At the r2SCAN meta-GGA level, K2HgZnH4 (301) (I-42m) (remark: perhaps lowered by a distortion) shows a surface energy γ of 0.17 J/m^2. At the HSE06 hybrid DFT level, a neutral silver vacancy (V_Ag) (13-fold site) in Mg5Ag5Zn2 (C2/m) (36-site supercell) shows a D(E) averaged from about 0.4 eV below to about 0.4 eV above E_F of 0.264 states/eV per atom. According to r2SCAN meta-GGA, Li2(OH)At (Pnma) has an energy separation between the two highest valence bands of 0.00 eV. At the r²SCAN+rVV10 level, Cs3Nb2I9 (P63/mmc) shows a shear modulus G of 7.9 GPa, a modulus of elasticity of 20.1 GPa, a Poisson's ratio σ of 0.27, a crystal density of 5.03 g cm⁻³, an incompressibility K of 14.6 GPa and a universal elastic anisotropy (A_U) of 0.24. According to r2SCAN meta-GGA, MgGaAl3 (P21/m) has a size of the Ga NMR quadrupolar coupling C_Q of 16.4 MHz and a highest ν_NQR(Ga) of 8.23 MHz. At the r²SCAN+rVV10 with HSE06 band edges level, a RbLaO2 (10-14) [R-3m]/AlGaAs2 (112) [P-4m2] [zincblende (110)] heterostructure shows a VBO (RbLaO2 − AlGaAs2) of -2.51 eV and a CBO (RbLaO2 − AlGaAs2) of 0.49 eV. At the r2SCAN meta-GGA level, CaRh3GaGe (P-6m2) shows a bulk elastic modulus of 145 GPa. At the r2SCAN meta-GGA level, Er3B5O12 (Pmna) (remark: 4f levels left out) shows an energy above the ground-state hull of 10 meV per atom and a crystal density of 6.79 g cm⁻³. At the HSE06 hybrid DFT level, TiTaSi2 (P2/m) (on the lattice of TiTaAl2) shows a computed band gap of 0.00 eV. According to HSE06 hybrid DFT, a F interstitial defect in a-In–Ga–Zn–O (14.3 at.% In, 14.3 at.% Ga, 14.3 at.% Zn and 57.1 at.% O) (remark: this method missed its lab check; a learned potential made the glass; only 3 of 6 sites gave a value; often inside a band) has a standard deviation of the site distribution of vertical levels for the 0 to -1 transition, referenced to the valence band top of 0.24 eV. According to HSE06 hybrid DFT, Y3Re2O10 (C2/m) has a maximum absolute local magnetic moment on Re (atomic-sphere integration) of 0.17 μ_B. At the DFT (PBEsol) level, eta-AuSn4 (Ccce) shows a D(E) averaged from about 0.2 eV below to about 0.2 eV above E_F of 0.442 states/eV per atom. At the r2SCAN meta-GGA level, Sc3ZrCo2 (Pmc21) shows a real part of the dielectric constant at a wavelength of 633 nm of 2.9 and an imaginary part of the dielectric constant at a wavelength of 633 nm of 21. At the r2SCAN meta-GGA level, RbNa5Be8O11 (P-1) shows an average partial charge on rubidium by Bader partitioning of 0.83 e, an average partial charge on sodium by Bader partitioning of 0.88 e, an average partial charge on beryllium by Bader partitioning of 1.74 e and an average partial charge on oxygen by Bader partitioning of -1.74 e. At the r2SCAN meta-GGA level, Na2Lu2B2TeO10 (P21/c) shows a NN B–O separation of 1.35 Å, a NN Te–O separation of 1.90 Å, a NN Lu–O separation of 2.15 Å and a NN Na–O separation of 2.32 Å. According to r2SCAN meta-GGA, Cd2WVN4 (P-6m2) has a total magnetic moment per atom of 0.11 μB/atom. At the r2SCAN meta-GGA level, VNi12Ge3 (P4/mmm) shows a total magnetic moment per atom of 0.00 μB/atom. At the r2SCAN meta-GGA level, VRuP (P-62m) shows an average volume per atom of 13.2 A^3/atom. According to r2SCAN meta-GGA, Mn14FeGa (Cmmm) has a main component V_zz of the EFG tensor at Fe of 1.16 ×10²¹ V/m², an EFG asymmetry parameter η at the Fe site of 0.23, a main component V_zz of the EFG tensor at Ga of 0.95 ×10²¹ V/m², an EFG asymmetry parameter η at the Ga site of 0.01, a size of the Ga NMR quadrupolar coupling C_Q of 3.94 MHz and a highest ν_NQR(Ga) of 1.97 MHz. According to r2SCAN meta-GGA, t-HfO2 has a depth of the hole polaron level of 2.08 eV and a self-trapping energy for holes of 0.581 eV. According to r2SCAN meta-GGA, HfTaB4 (Immm) has an electron-phonon mass enhancement parameter λ of 0.412 and an electron mean free path λ (300 K) of 13.34 nm. According to r2SCAN meta-GGA, Cu2GaBS4 (I-42m) has a computed min. direct gap of 1.024 eV. At the r²SCAN+rVV10 shifted to the HSE06 gap level, Hf2TiS6 (C2/m) shows a computed blueshift of the absorption onset from the bandgap of 0.18 eV, a lowest photon energy with direct absorption coefficient α_dir ≥ 10 μm⁻¹ of 2.09 eV, an α at 589 nm (direct transitions only) of 10 per μm and an ideal solar cell efficiency η (thickness L = 0.5 μm, direct absorption) of 27.0 %. According to r²SCAN+rVV10, PdGe3Te4 (Imm2) has a DOS at E_F with SOC of 0.28 per eV per atom.